Computed values

[r2SCAN+rVV10] amorphous SiO2–K2O–TiO2 (86.6 mol% SiO2, 7 mol% K2O, 6.4 mol% TiO2) (remark: a learned potential made the glass; the cells have voids): S_vib at T = 300 K = 1.91 k_B per atom, vibrational zero-point energy = 98.1 meV per atom
[r2SCAN+rVV10] amorphous As13Sb34Se53 (at.%) (remark: a learned potential made the glass): S_vib at T = 300 K = 5.34 k_B per atom, vibrational zero-point energy = 22.6 meV per atom
[r2SCAN+rVV10] amorphous (SiO2)0.689(P2O5)0.111(ZnO)0.2 (remark: a learned potential made the glass): S_vib at T = 300 K = 1.90 k_B per atom, vibrational zero-point energy = 99.5 meV per atom
[r2SCAN+rVV10] amorphous Sb43S57 (remark: a learned potential made the glass): S_vib at T = 300 K = 4.55 k_B per atom, vibrational zero-point energy = 31.1 meV per atom
[r2SCAN+rVV10] amorphous ZnO–Ga2O3–In2O3 (70.1 mol% ZnO, 14.9 mol% Ga2O3, 14.9 mol% In2O3) (remark: a learned potential made the glass): S_vib at T = 300 K = 2.72 k_B per atom, vibrational zero-point energy = 61.1 meV per atom
[r2SCAN+rVV10] amorphous (ZrO2)0.667(Nb2O5)0.2(La2O3)0.133 (remark: a learned potential made the glass): S_vib at T = 300 K = 2.43 k_B per atom, vibrational zero-point energy = 66.6 meV per atom
[r2SCAN+rVV10] amorphous As13Sb10Te53Se24 (at.%) (remark: a learned potential made the glass): S_vib at T = 300 K = 5.81 k_B per atom, vibrational zero-point energy = 19.3 meV per atom
[r2SCAN+rVV10] amorphous Ge36Te32Se32 (at.%) (remark: a learned potential made the glass): S_vib at T = 300 K = 5.20 k_B per atom, vibrational zero-point energy = 24.4 meV per atom
[r2SCAN+rVV10] amorphous (SiO2)0.684(B2O3)0.316 (remark: a learned potential made the glass; the cells have voids): S_vib at T = 300 K = 1.66 k_B per atom, vibrational zero-point energy = 116 meV per atom
[r2SCAN+rVV10] amorphous SnO2–In2O3–Ga2O3 (68.4 mol% SnO2, 17.1 mol% In2O3, 14.5 mol% Ga2O3) (remark: a learned potential made the glass): S_vib at T = 300 K = 2.42 k_B per atom, vibrational zero-point energy = 67.4 meV per atom
[r²SCAN] amorphous Fe79Si9B12 (at.%) (remark: a learned potential made the glass): S_vib at T = 300 K = 3.10 k_B per atom, vibrational zero-point energy = 45.9 meV per atom
[r2SCAN+rVV10] amorphous Ge28Sb19Te26Se27 (at.%) (remark: a learned potential made the glass): S_vib at T = 300 K = 5.39 k_B per atom, vibrational zero-point energy = 21.9 meV per atom
[r2SCAN+rVV10] amorphous Zr0.45Sr0.33Al0.17La0.05O0.81N0.5 (remark: a learned potential made the glass): S_vib at T = 300 K = 2.59 k_B per atom, vibrational zero-point energy = 64.6 meV per atom
[r2SCAN+rVV10] amorphous Hf0.62Si0.38O0.98N0.68 (remark: a learned potential made the glass): S_vib at T = 300 K = 2.09 k_B per atom, vibrational zero-point energy = 82.8 meV per atom
[r2SCAN+rVV10] amorphous (Al2O3)0.307(HfO2)0.261(ZrO2)0.248(SiO2)0.183 (remark: a learned potential made the glass): S_vib at T = 300 K = 1.90 k_B per atom, vibrational zero-point energy = 83.4 meV per atom
[r2SCAN+rVV10] amorphous (ZnO)0.701(In2O3)0.201(Al2O3)0.097 (remark: a learned potential made the glass): S_vib at T = 300 K = 2.62 k_B per atom, vibrational zero-point energy = 63.5 meV per atom